Computed values

Calculations on the scandium hafnium nitride Sc4HfN5 in Immm with r²SCAN yield an interband ε2 (3 eV) of 4.0 and an interband ε2 (5 eV) of 5.8.